DFT results

| Crystal | Symmetry | Case | Functional | Remark | Result |
|---|---|---|---|---|---|
| Ba2BeNpSe5 | Cmc2_1 | 237Np Mössbauer effect | r2SCAN+rVV10 | - | isomer shift (IS) at the Np site relative to NpAl2 0.00 mm/s |
| In2MgSe6Zn2 | P1 | - | r²SCAN | - | cell volume per atom 26.5 Å3/atom |
| Ag5Ca | F-43m | - | PBEsol | - | magnetization M 0.00 μ_B/atom |
| Mg2(PO4)Cl | Pna21 | holes | r2SCAN with spin–orbit coupling | The holes are so heavy that they may hop rather than move in bands, which the calculation assumes | Seebeck coefficient (1e+18 cm⁻³ doping, 600 K) 865 uV/K; Seebeck coefficient (1e+19 cm⁻³ doping, 600 K) 667 uV/K; Seebeck coefficient (1e+20 cm⁻³ doping, 600 K) 468 uV/K; Seebeck coefficient (1e+21 cm⁻³ doping, 600 K) 268 uV/K |
| BrC2CaYb | P-1 | - | r²SCAN | - | Re(ε) at 633 nm 1.0; imaginary permittivity ε″ at 633 nm 1.9 |
| Ca2HgRh2 | Immm | on the lattice of Ca2Rh2Zn | PET-OMAD-S (machine-learned potential) | - | lowest q = 0 optical phonon frequency ν_opt (minus sign if imaginary) 56.73 1/cm |
| amorphous silicon zirconium oxide (Si0.61Zr0.39O2) | - | - | r2SCAN+rVV10 | a learned potential made the glass; this method failed its lab check; its conductivities tend to be low | kAF (T = 600 K) 0.889 W/m·K |
| N6NbTi2W3 | R3 | - | PET-OMat-S (machine-learned potential) | - | lowest q = 0 optical phonon frequency ν_opt (minus sign if imaginary) 125.3 1/cm |
| lithium phosphate monobasic | Pna2_1 | conduction-band electrons | r2SCAN with spin–orbit coupling | - | Seebeck coefficient (1e+18 cm⁻³ doping, 300 K) -418 uV/K; Seebeck coefficient (1e+19 cm⁻³ doping, 300 K) -226 uV/K; Seebeck coefficient (1e+20 cm⁻³ doping, 300 K) -75 uV/K |
| Ag3Br6Cl2Ru | C2/m | - | r2SCAN+rVV10 | - | magnetization M 0.00 μ_B/atom |
| Mg3MnO2(BO3)2 | C2/m | (111) surface, ending in O over half a plane of Mg2B2, O, O, O and MgMn | r2SCAN+U | - | surface energy 1.24 J/m^2 |
| MoO11P3Si | R-3c | at 300 K | r2SCAN+U | - | phonon frequency below which 50% of the heat is carried 46 1/cm; phonon frequency below which 90% of the heat is carried 136 1/cm |
| N4ScTi3 | R-3m | gap: HSE06, wavelength: 193, period: 100, width: 30, height: 150 | Meep, on PBEsol | - | WGP ER (λ = 193 nm) 27.2 dB; optical transmission through the wire-grid polarizer (WGP) at 193 nm 29 % |
| LaRhSe3 | Pnma | - | strained cells' levels (r2SCAN, without spin-orbit coupling) | - | CBM deformation potential E_def 1.0 eV |
| Sr2TaN3 | C2/c | V on Ta's site | r2SCAN with HSE06 band edges | further charges may be stable | zero-phonon line for hole capture in charge state -1 3.04 eV; dFC (hole capture, initial charge state -1) 0.56 eV; mean energy of the phonons coupled to hole capture by a centre of charge -1 81 meV; Huang–Rhys factor (lower bound) for hole capture in the -1 charge state 6.9; classical energy barrier for hole capture by multiphonon emission at charge -1 2.75 eV; Eem (radiative h⁺ capture, initial charge -1) 2.48 eV |
| PSrTe3 | P2_1/c | Sr vacancy | r2SCAN+rVV10 with HSE06 band edges | further charges may be stable | no-phonon line energy for electron trapping by the defect in charge state -1 1.16 eV; reorganisation energy λ for electron capture by a centre of charge -1 0.51 eV; mean phonon energy of the q → q − 1 electron-capture transition with q = -1 17 meV; S (Huang–Rhys, lower bound) for e⁻ capture at q = -1 30.9; classical CC-diagram barrier to nonradiative electron trapping by a defect of charge -1 0.21 eV; Eem (radiative e⁻ capture, initial charge -1) 0.65 eV |
| O4SbTm | P2_1/c | - | r²SCAN | - | electron effective mass along b 0.44 m₀; electron effective mass at 3° from c* 0.51 m₀; electron effective mass along a direction 3° from [100] 0.56 m₀ |
| Mo3Si3W2 | Ibam | - | r²SCAN | - | interband ε2 at 3 eV 20; interband ε2 at 5 eV 12 |
| ordered GaTe0.5S0.5 | R3m | -1% uniaxial strain along [1-100] | rev-vdW-DF2 | - | strain energy 0.641 meV atom⁻¹; uniaxial normal stress (compression negative) -0.709 GPa |
| Ba2BiNbO6 | Fm-3m | - | r²SCAN | - | ρ 7.01 g/cm3; decomposition energy (negative if stable) 38 meV atom⁻¹; cohesive energy (E_coh) 5.66 eV per atom |
| Au3Pd4Sb2 | C2/m | - | r²SCAN | - | 5p-projected electron count per Sb site in the occupied bands 3.3; Sb 5p-band center vs. EF (occupied states) -4.45 eV |
| AuCu4Zn | P6/mmm | - | r²SCAN | - | magnitude of the Zn quadrupole coupling constant 12.6 MHz; highest NQR transition frequency for Zn 3.78 MHz |
| Ge2O10PtSi2Sr | P-42_1c | (102) surface plane | r²SCAN | perhaps lowered by a distortion | surface energy 1.43 J/m^2 |
| Ac2O7Zr2 | Fd-3m | at 600 K | r²SCAN | - | phonon frequency below which 50% of the heat is carried 58 1/cm; phonon frequency below which 90% of the heat is carried 263 1/cm |